When scandium yttrium nitride (ScYN2) (R3m) is calculated with GGA-PBEsol, the unit cell volume (hexagonal axes) is 192.1 Å³ and the number of atoms in the cell is 12.
When lanthanum europium oxide (LaEu4O5) (I4/mmm) is calculated with r²SCAN, the unit-cell volume is 325.4 Å³ and the number of formula units Z is 2.
We ran rVV10 on CdPb3SSe3 (Imm2) and found that its cell volume (Z = 2) is 450.4 Å³.
When dicesium carbonate (P2_1/c) is calculated with LAK, the cell volume V (24 atoms) is 508.3 Å³.
When Ho4S3 (R-3m) is calculated with r²SCAN, the unit cell volume (hexagonal axes, Z = 3) is 473.1 Å³.
When Ca2RhNiZn (Imm2) is calculated with r²SCAN+rVV10, the cell volume is 191.9 Å³ and the number of formula units Z is 2.
When Ni5MgAsP (C2/c) is calculated with HSE, the volume of the conventional unit cell (32 atoms) is 404.7 Å³ and the volume per atom is 12.65 Å³.
We ran PBEsol+D3 on B1 zinc monoxide and found that its cell volume V (8 atoms) is 75.17 Å³.
When Ta (Im-3m) is calculated with CHGNet 0.3.0 (machine-learned potential), the conventional cell volume (2 atoms) is 36.72 Å³.
We ran GGA-PBE on intermetallic SrAu5 (P6/mmm) and found that its cell volume is 131.4 Å³ and its number of formula units Z is 1.
We ran r²SCAN on bismuth orthoniobate (C2/c) and found that its unit cell volume (24 atoms) is 316.1 Å³.
We ran DFT-LDA on FeSc3Y3SbP (Pm) and found that its unit-cell volume is 190.5 Å³ and its number of formula units Z is 1.
We ran GGA-PBEsol on Pb3MgSe2Te2 (Cmm2) and found that its unit cell volume (Z = 2) is 484.9 Å³.
When HfTlAlP2 (P-4m2) is calculated with GGA-PBE, the unit cell volume (Z = 1) is 132.1 Å³.
When intermetallic LuIr (P6_3/mmc) is calculated with r²SCAN+D3(BJ)+SOC, the unit cell volume is 85.02 Å³ and the number of formula units Z is 2.
We ran PET-OMat-S (machine-learned potential) on Ca2SSe (P-6m2) and found that its cell volume is 121.6 Å³ and its number of formula units Z is 1.